Simulation summary

Crystal  Space group  Method  Remark  Result
ZrVSn  I4/mmm, #139  r²SCAN  The state that began with all its spins parallel has lost its moments, and lies 192 meV per spin above this order in r2SCAN, which is far less than parallel spins do in the model. So its spins don't follow the model, and none of these values can be relied on  mean spins with what they induce (V) 1.84 μB
La2CuFeO6  P21/c  r²SCAN  -  mean spins with what they induce (Cu) 1.28 μB; mean spins with what they induce (Fe) 4.27 μB
layered Li₂MnO₃  C2/m, #12  r2SCAN+U  -  mean spins with what they induce (Mn) 3 μB
BaPr2CoS5  I4/mcm  r²SCAN  -  mean spins with what they induce (Co) 3 μB
Ba₂TaVS₆  C2/m, #12  r²SCAN  -  mean spins with what they induce (V) 1.79 μB
La₂Nb₂O₅Se₂  I4/mmm, #139  r²SCAN  -  mean spins with what they induce (Nb) 0.72 μB
FeGeF₄  Pmn2₁, #31  r2SCAN+U  -  mean spins with what they induce (Fe) 4 μB
CrAlB₄  Immm, #71  r²SCAN  With all its spins parallel, the crystal lies 62 meV per spin above this order in r2SCAN, which is far less than in the model. So its spins don't follow the model, and none of these values can be relied on  mean spins with what they induce (Cr) 2.07 μB
BaY₂CoO₅  Pnma, #62  r2SCAN+U  -  mean spins with what they induce (Co) 3 μB
Cs₂MnSnS₄  Fddd, #70  r2SCAN+rVV10  -  mean spins with what they induce (Mn) 5 μB
TiCuSi  P-62m, #189  r²SCAN  -  mean spins with what they induce (Ti) 0.74 μB
BaEuSn  Pnma, #62  r2SCAN+U  -  mean spins with what they induce (Eu) 6.96 μB
Sc₆Sn₂B  Fm-3m, #225  r²SCAN  -  mean spins with what they induce (Sc) 0.39 μB; mean spins with what they induce (B) 0.09 μB
Sr₃CoTi₂O₉  P-3m1, #164  r2SCAN+U  -  mean spins with what they induce (Co) 1 μB
CsLuMnS₃  Cmcm, #63  r²SCAN  -  mean spins with what they induce (Mn) 4.87 μB
Fr₂LiMoI₆  Fm-3m, #225  r2SCAN+U+rVV10  -  mean spins with what they induce (Mo) 3 μB
spinel MgCr₂S₄  -  r²SCAN  -  mean spins with what they induce (Cr) 3 μB
RbAgInF₆  C2, #5  r²SCAN  -  mean spins with what they induce (Ag) 1 μB
Fe₂RhAl₄  P2/m, #10  r²SCAN  -  mean spins with what they induce (Fe) 1.81 μB
FrMo₂O₆  Fd-3m, #227  r²SCAN  -  mean spins with what they induce (Mo) 0.50 μB
CaCu₃Ir₄O₁₂  Im-3, #204  r²SCAN  -  mean spins with what they induce (Cu) 0.57 μB; mean spins with what they induce (Ir) 0.65 μB
Cs₃Ag₂ScF₉  P-3m1, #164  r²SCAN  -  mean spins with what they induce (Ag) 0.50 μB
K2ReI2Cl4  I4/mmm  r2SCAN+rVV10  -  mean spins with what they induce (Re) 3 μB
Zr₃Mn₂Al  P4/mmm, #123  r²SCAN  -  mean spins with what they induce (Mn) 2.76 μB